DFT results

| Formula | Symmetry | Functional | Unit cell volume (Z = 1) [Å³] | Volume per atom [Å³] |
|---|---|---|---|---|
| AsSb3Se2Te4 | Pm, monoclinic | PET-OMat-S+D3(BJ) (machine-learned potential) | 287.9 | 28.79 |